Computed values

Calculations on Y3Rh2Ga4 (C2/m) with r²SCAN yield a 450 nm reflectance of 48 %, a 550 nm reflectance of 53 %, a 633 nm reflectance of 59 % and a 650 nm reflectance of 60 %.